Computed values

| Crystal | Symmetry | Method | Remark | Result |
|---|---|---|---|---|
| KP | P212121 | HSE06 + SOC | - | undoped Seebeck coefficient at 900 K in the density-of-states scattering model -853 uV/K |
| gallium sesquitelluride | I4$_1$md, #109 | HSE06 + SOC | - | undoped Seebeck coefficient at 900 K in the density-of-states scattering model 391 uV/K |
| gold monosulfide | C2/m, #12 | r2SCAN + SOC | The undoped crystal's own electrons and holes change the coefficient by 10 μV/K or more up to 10¹⁸ per cm³ at 600 K and up to 10¹⁹ at 900 K, and the second set's often at heavier doping and lower temperature too. Those values, of which some even have their sign reversed, hang on the gap, and on giving electrons and holes the same relaxation time. r2SCAN usually makes a gap too narrow. HSE06 gives these bands a gap of 1.00 eV | undoped Seebeck coefficient at room temperature in the density-of-states scattering model -643 uV/K; undoped Seebeck coefficient at 600 K in the density-of-states scattering model -390 uV/K; undoped Seebeck coefficient at 900 K in the density-of-states scattering model -291 uV/K |
| ScIr3Si7 | R-3c | r2SCAN + SOC | The undoped crystal's own electrons and holes change the coefficient by 10 μV/K or more up to 10²⁰ per cm³ at 300 K, up to 10²⁰ at 600 K and up to 10²⁰ at 900 K, and the second set's often at heavier doping and lower temperature too. Those values, of which some even have their sign reversed, hang on the overlap, and on giving electrons and holes the same relaxation time. HSE06 gives these bands no gap | undoped Seebeck coefficient at room temperature in the density-of-states scattering model 38 uV/K; undoped Seebeck coefficient at 600 K in the density-of-states scattering model 49 uV/K; undoped Seebeck coefficient at 900 K in the density-of-states scattering model 54 uV/K |
| SrYCuTeS$_2$ | Cmcm, #63 | r2SCAN + SOC | The undoped crystal's own electrons and holes change the coefficient by 10 μV/K or more up to 10¹⁸ per cm³ at 900 K, and the second set's often at heavier doping and lower temperature too. Those values hang on the gap, and on giving electrons and holes the same relaxation time. r2SCAN usually makes a gap too narrow. HSE06 gives these bands a gap of 1.42 eV | undoped Seebeck coefficient at 600 K in the density-of-states scattering model -83 uV/K; undoped Seebeck coefficient at 900 K in the density-of-states scattering model -41 uV/K |
| Zn$_2$SnGeN$_4$ | Pmn2$_1$, #31 | r2SCAN + SOC | The undoped crystal's own electrons and holes change the coefficient by 10 μV/K or more up to 10¹⁸ per cm³ at 900 K, and the second set's often at heavier doping and lower temperature too. Those values hang on the gap, and on giving electrons and holes the same relaxation time. r2SCAN usually makes a gap too narrow. HSE06 gives these bands a gap of 1.94 eV | undoped Seebeck coefficient at 600 K in the density-of-states scattering model -852 uV/K; undoped Seebeck coefficient at 900 K in the density-of-states scattering model -558 uV/K |
| Cu$_2$HgGeTe$_3$S | Cm, #8 | r2SCAN + SOC | The undoped crystal's own electrons and holes change the coefficient by 10 μV/K or more up to 10²⁰ per cm³ at 300 K, up to 10²⁰ at 600 K and up to 10²⁰ at 900 K, and the second set's often at heavier doping and lower temperature too. Those values, of which some even have their sign reversed, hang on the overlap, and on giving electrons and holes the same relaxation time. r2SCAN can close a real gap. HSE06 gives these bands a gap of 0.27 eV | undoped Seebeck coefficient at room temperature in the density-of-states scattering model -62 uV/K; undoped Seebeck coefficient at 600 K in the density-of-states scattering model -65 uV/K; undoped Seebeck coefficient at 900 K in the density-of-states scattering model -59 uV/K |
| Ca3SiO | Pnma | r2SCAN + SOC | The undoped crystal's own electrons and holes change the coefficient by 10 μV/K or more up to 10¹⁸ per cm³ at 600 K and up to 10¹⁹ at 900 K, and the second set's often at heavier doping and lower temperature too. Those values hang on the gap, and on giving electrons and holes the same relaxation time. r2SCAN usually makes a gap too narrow. HSE06 gives these bands a gap of 0.62 eV | undoped Seebeck coefficient at 600 K in the density-of-states scattering model -38 uV/K; undoped Seebeck coefficient at 900 K in the density-of-states scattering model -13 uV/K |
| ordered Mg$_{0.2}$Cd$_{0.8}$Te | R3m, #160 | HSE06 + SOC | - | undoped Seebeck coefficient at 900 K in the density-of-states scattering model -840 uV/K |
| litharge (plumbous oxide) | - | HSE06 + SOC | - | undoped Seebeck coefficient at 900 K in the density-of-states scattering model -982 uV/K |
| zinc gallium telluride | P-42m, #111 | r2SCAN + SOC | The undoped crystal's own electrons and holes change the coefficient by 10 μV/K or more up to 10¹⁸ per cm³ at 900 K, and the second set's often at heavier doping and lower temperature too. Those values hang on the gap, and on giving electrons and holes the same relaxation time. r2SCAN usually makes a gap too narrow. HSE06 gives these bands a gap of 1.08 eV | undoped Seebeck coefficient at 600 K in the density-of-states scattering model -499 uV/K; undoped Seebeck coefficient at 900 K in the density-of-states scattering model -361 uV/K |
| BaSrSn | Pnma, #62 | HSE06 + SOC | - | undoped Seebeck coefficient at 600 K in the density-of-states scattering model -148 uV/K; undoped Seebeck coefficient at 900 K in the density-of-states scattering model -92 uV/K |
| Ag2GeTeS2 | Imm2 | HSE06 + SOC | - | undoped Seebeck coefficient at 600 K in the density-of-states scattering model -713 uV/K; undoped Seebeck coefficient at 900 K in the density-of-states scattering model -459 uV/K |
| CaPd$_2$F$_6$ | C2/c, #15 | r2SCAN + SOC | The undoped crystal's own electrons and holes change the coefficient by 10 μV/K or more up to 10¹⁹ per cm³ at 900 K, and the second set's often at heavier doping and lower temperature too. Those values hang on the gap, and on giving electrons and holes the same relaxation time. r2SCAN usually makes a gap too narrow. HSE06 gives these bands a gap of 2.71 eV | undoped Seebeck coefficient at 600 K in the density-of-states scattering model 431 uV/K; undoped Seebeck coefficient at 900 K in the density-of-states scattering model 315 uV/K |
| GeSb$_2$Se$_4$ | R3m, #160 | r2SCAN + SOC | The undoped crystal's own electrons and holes change the coefficient by 10 μV/K or more up to 10¹⁹ per cm³ at 300 K, up to 10²⁰ at 600 K and up to 10²⁰ at 900 K, and the second set's often at heavier doping and lower temperature too. Those values, of which some even have their sign reversed, hang on the gap, and on giving electrons and holes the same relaxation time. r2SCAN usually makes a gap too narrow. HSE06 gives these bands a gap of 0.08 eV | undoped Seebeck coefficient at room temperature in the density-of-states scattering model -50 uV/K; undoped Seebeck coefficient at 600 K in the density-of-states scattering model -20 uV/K; undoped Seebeck coefficient at 900 K in the density-of-states scattering model -13 uV/K |
| SnTe | Pnma | HSE06 + SOC | - | undoped Seebeck coefficient at 900 K in the density-of-states scattering model -63 uV/K |